BiTlTe₂ in R3̄m, rhombohedral / BEEF-vdW / unit cell volume (hexagonal axes, Z = 3) 453.0 Å³
KBrF₆ in R3̄m, rhombohedral / r²SCAN / unit cell volume (hexagonal axes, 24 atoms) 357.3 Å³